Computed values

ScTiRhPt (F-43m) by r²SCAN => absorptive part of the interband relative permittivity at 0.5 eV 66, absorptive part of the interband relative permittivity at 0.75 eV 38, absorptive part of the interband relative permittivity at 1 eV 25, absorptive part of the interband relative permittivity at 1.25 eV 15, absorptive part of the interband relative permittivity at 1.5 eV 12, absorptive part of the interband relative permittivity at 2 eV 6.4
Mg5Au2Ge (Pbam) by r²SCAN => absorptive part of the interband relative permittivity at 0.5 eV 75, absorptive part of the interband relative permittivity at 0.75 eV 73, absorptive part of the interband relative permittivity at 1 eV 49, absorptive part of the interband relative permittivity at 1.25 eV 36, absorptive part of the interband relative permittivity at 1.5 eV 30, absorptive part of the interband relative permittivity at 2 eV 20
La3Pt4In4 (Immm) by r²SCAN => absorptive part of the interband relative permittivity at 3 eV 14, absorptive part of the interband relative permittivity at 5 eV 7.5
alpha-zirconium monosilicide (Pnma) by r²SCAN => absorptive part of the interband relative permittivity at 0.5 eV 60, absorptive part of the interband relative permittivity at 0.75 eV 46, absorptive part of the interband relative permittivity at 1 eV 38, absorptive part of the interband relative permittivity at 1.25 eV 31, absorptive part of the interband relative permittivity at 1.5 eV 26, absorptive part of the interband relative permittivity at 2 eV 18
SrScRh2 (P4/mmm) by r²SCAN => absorptive part of the interband relative permittivity at 0.5 eV 36, absorptive part of the interband relative permittivity at 0.75 eV 40, absorptive part of the interband relative permittivity at 1 eV 29, absorptive part of the interband relative permittivity at 1.25 eV 20, absorptive part of the interband relative permittivity at 1.5 eV 13, absorptive part of the interband relative permittivity at 2 eV 10
SrMg4Au2 (P42/mnm) by r²SCAN => absorptive part of the interband relative permittivity at 0.5 eV 88, absorptive part of the interband relative permittivity at 0.75 eV 66, absorptive part of the interband relative permittivity at 1 eV 54, absorptive part of the interband relative permittivity at 1.25 eV 34, absorptive part of the interband relative permittivity at 1.5 eV 25, absorptive part of the interband relative permittivity at 2 eV 15
La2Ir4SnSi3 (P-4m2) by r²SCAN => absorptive part of the interband relative permittivity at 3 eV 11, absorptive part of the interband relative permittivity at 5 eV 9.4
Y3Se4 (C2/m) by r2SCAN+rVV10 => absorptive part of the interband relative permittivity at 3 eV 2.1, absorptive part of the interband relative permittivity at 5 eV 6.8
Ag2TaSe4 (P-42m) by r2SCAN+rVV10 => absorptive part of the interband relative permittivity at 0.5 eV 6.2, absorptive part of the interband relative permittivity at 0.75 eV 2.8, absorptive part of the interband relative permittivity at 1 eV 1.5, absorptive part of the interband relative permittivity at 1.25 eV 0.51, absorptive part of the interband relative permittivity at 1.5 eV 2.5, absorptive part of the interband relative permittivity at 2 eV 0.94
LaNi2P2 (P4/nmm) by r²SCAN => absorptive part of the interband relative permittivity at 0.5 eV 43, absorptive part of the interband relative permittivity at 0.75 eV 45, absorptive part of the interband relative permittivity at 1 eV 28, absorptive part of the interband relative permittivity at 1.25 eV 17, absorptive part of the interband relative permittivity at 1.5 eV 15, absorptive part of the interband relative permittivity at 2 eV 15
Sr6RhIr (C2/m) by r2SCAN+rVV10 => absorptive part of the interband relative permittivity at 3 eV 6.0, absorptive part of the interband relative permittivity at 5 eV 2.2
TiPd8Sb2 (C2/m) by r²SCAN => absorptive part of the interband relative permittivity at 3 eV 16, absorptive part of the interband relative permittivity at 5 eV 6.7
HfAlSi (Cmcm) by r²SCAN => absorptive part of the interband relative permittivity at 3 eV 21, absorptive part of the interband relative permittivity at 5 eV 14
BaAgGaSn2 (I-4m2) by r²SCAN => absorptive part of the interband relative permittivity at 0.5 eV 69, absorptive part of the interband relative permittivity at 0.75 eV 34, absorptive part of the interband relative permittivity at 1 eV 20, absorptive part of the interband relative permittivity at 1.25 eV 26, absorptive part of the interband relative permittivity at 1.5 eV 23, absorptive part of the interband relative permittivity at 2 eV 25
Ti8CN2 (C2/m) by r²SCAN => absorptive part of the interband relative permittivity at 0.5 eV 69, absorptive part of the interband relative permittivity at 0.75 eV 43, absorptive part of the interband relative permittivity at 1 eV 31, absorptive part of the interband relative permittivity at 1.25 eV 25, absorptive part of the interband relative permittivity at 1.5 eV 23, absorptive part of the interband relative permittivity at 2 eV 20
PrPd2Ga (Pnma) by r²SCAN => absorptive part of the interband relative permittivity at 3 eV 12, absorptive part of the interband relative permittivity at 5 eV 6.6